tetragonal SnCd3Se3Te [P4mm] by rVV10 -> conventional cell volume (8 atoms) 211.9 Å³